Calculated properties

Boltzmann equation in PET-MAD, on a structure that the potential relaxed and DFT didn't gives ordered Sr2.5Ca0.5As2 [Fdd2] (temperature: 300) a mean lattice thermal conductivity at 300 K by the Boltzmann equation in a learned potential of 0.95 W/(m K), a lattice thermal conductivity in its best direction at 300 K by the Boltzmann equation in a learned potential of 1.02 W/(m K), a lattice thermal conductivity in its worst direction at 300 K by the Boltzmann equation in a learned potential of 0.85 W/(m K), a ratio of the best direction's lattice thermal conductivity to the worst's at 300 K by the Boltzmann equation in a learned potential of 1.20, a mean lattice thermal conductivity with one isotope of each element at 300 K by the Boltzmann equation in a learned potential of 0.95 W/(m K) and a mean width of the phonons, as a share of their frequency, at 300 K by the Boltzmann equation in a learned potential of 2.34 %.